{"compound": "RuIr2Co", "space_group": "P4/mmm", "method": "DFT-r2SCAN", "remark": "doubtful", "total spin moment [μB/formula unit]": 2.11}
{"compound": "Tl4MnSnF12", "space_group": "R-3m", "method": "DFT (LDA)", "remark": "another spin order may be lower", "magnetic moment per formula unit [μB]": 3.00}
{"compound": "Gd1 Te2", "space_group": "P4/nmm, tetragonal", "method": "DFT-PBEsol", "remark": "other calculations of this phase find no net moment", "total magnetic moment [μB per formula unit]": 6.92}
{"compound": "As1 Cd1 Na1", "space_group": "P4/nmm, tetragonal", "method": "r2SCAN+rVV10", "net moment m per formula unit [Bohr magnetons]": 0.00}